DFT results

1. layered perovskite Sr₂TiO₄, V_Sr migration, ion charge: 2, path: the easiest: r2SCAN on a learned potential's paths activation energy for migration 1.81 eV
2. half-Heusler MgPtSb in No. 216: r²SCAN bulk modulus 105 GPa
3. monoclinic Ge(TeO₃)₂ in No. 14: r²SCAN heat of formation -1.32 eV/atom
4. AlNpF6 in Fm-3m: r²SCAN valence-band separation Ev1 − Ev2 within the VBM spin channel 0.00 eV
5. orthorhombic SbBr₃ in No. 62: r2SCAN's bands fitted to HSE06's (with spin-orbit coupling) input bandgap (HSE06+SOC) 3.72 eV
6. orthorhombic Bi₂CuMnSe₅ in No. 36: r2SCAN+rVV10 Mn quadrupolar coupling magnitude 7.52 MHz, highest Mn NQR frequency 2.25 MHz
7. monoclinic Mg₂Si₂AsP₃ in No. 5, at 600 K: r²SCAN force from third-order IFCs as % of that from second-order IFCs at classical thermal displacements 24, percentage share of four-phonon interactions in the scattering of heat-conducting phonons 12, percentage of lattice thermal conductivity from wave-like tunnelling 2
8. monoclinic Zr₃Ni₂Pd₂Sb₄ in No. 6: HSE theoretical VBM–CBM gap 0.00 eV